DFT (r2SCAN) gives L12 ZrRh3 (space group Pm-3m) a spectral position of the reflectivity minimum of 540 nm and a reflectance at the local minimum of the reflection spectrum of 43 %. DFT (PBEsol) gives Mn5HgS4Se2 (space group P3m1) (lattice fixed to that of Cd5HgS4Se2) a density of electronic states g(E) within roughly 0.4 eV on either side of the Fermi level of 0.168 states/eV per atom, a spin polarization P close to the Fermi level of -35.53 % and a maximum local spin moment of 4.423 μB. DFT (r2SCAN) gives Sm3CuGeS7 (space group P63) an average partial charge on samarium by Bader partitioning of 1.97 e, an average partial charge on copper by Bader partitioning of 0.39 e, an average partial charge on germanium by Bader partitioning of 1.44 e and an average partial charge on sulfur by Bader partitioning of -1.10 e. HISS predicts that Li2GaF5 (space group P4/mmm) has a lowest ω_opt(Γ) (< 0 if imaginary) of -291.4 cm^-1. DFT (r2SCAN) predicts that K2UHfN4 (space group P2/m) has a K 3p orbital occupancy per atom of 6.0, a centroid of the occupied K 3p PDOS (E_VBM = 0) of -14.19 eV, a U 6d orbital occupancy per atom of 2.0, a centroid of the occupied U 6d PDOS (E_VBM = 0) of -3.11 eV, a U 5f orbital occupancy per atom of 2.6 and a centroid of the occupied U 5f PDOS (E_VBM = 0) of -1.63 eV. DFT (r2SCAN) gives Y2MgRhO6 (space group R3) an energy offset ΔE to the next same-spin valence band of 0.09 eV. r²SCAN+SOC predicts that chalcostibite CuSbS2 (space group Pnma) (remark: The undoped crystal's own electrons and holes change the coefficient by 10 μV/K or more up to 10¹⁹ per cm³ at 900 K, and the second set's often at heavier doping and lower temperature too. Those values, of which some even have their sign reversed, hang on the gap, and on giving electrons and holes the same relaxation time. r2SCAN usually makes a gap too narrow) has an undoped thermopower S at 600 K with relaxation time inversely proportional to the DOS of -590 μV K⁻¹ and an undoped thermopower S at 900 K with relaxation time inversely proportional to the DOS of -417 μV K⁻¹. DFT (r2SCAN) gives HfCoP (space group Pnma) a computed band gap of 0.00 eV. DFT (PBEsol) gives Ga2Sb4N3P3 (space group P3m1) a density of electronic states g(E) within roughly 0.4 eV on either side of the Fermi level of 0.360 states/eV per atom. r²SCAN+rVV10 predicts that C20H12N4S4 (space group P-1) has an energy above the convex hull of 270 meV per atom, a cohesive energy Ec of 5.24 eV atom⁻¹ and a mass density of 1.57 g/cc. hybrid DFT (HSE06) gives holes in SmMgGa (space group P-62m) a Seebeck coefficient (1e+18 cm⁻³ doping, 300 K) of -18 μV K⁻¹, a Seebeck coefficient (1e+19 cm⁻³ doping, 300 K) of -18 μV K⁻¹, a Seebeck coefficient (1e+20 cm⁻³ doping, 300 K) of -17 μV K⁻¹ and a Seebeck coefficient (1e+21 cm⁻³ doping, 300 K) of 16 μV K⁻¹. When PbTiO3 (tetragonal, P4mm) is measured, the highest zone-centre phonon is 794 cm⁻¹ (single crystal, A1(LO3) mode, Raman). r²SCANh gives PbTiO3 (space group R3m) (remark: without LO-TO splitting) an ω_max(Γ) of 595 cm^-1. EAM (force field) predicts that δ-Al3Ni2 (remark: without LO-TO splitting) has an ω_max(Γ) of 371 cm^-1. HSE06+SOC predicts that holes in K3LiP2O7 (space group C2221) (remark: The holes are so heavy that they may hop rather than move in bands, which the calculation assumes) has a Seebeck coefficient (1e+18 cm⁻³ doping, 900 K) of 848 μV K⁻¹, a Seebeck coefficient (1e+19 cm⁻³ doping, 900 K) of 649 μV K⁻¹, a Seebeck coefficient (1e+20 cm⁻³ doping, 900 K) of 451 μV K⁻¹ and a Seebeck coefficient (1e+21 cm⁻³ doping, 900 K) of 251 μV K⁻¹. r²SCAN+rVV10 gives Sr6SbSe4 (space group Cmcm) a net spin moment μS from a spin-orbit calculation of 0.99 μB per formula unit. hybrid DFT (HSE06) predicts that K2AgCl2F2 (space group Cmce) has a computed band gap of 1.95 eV.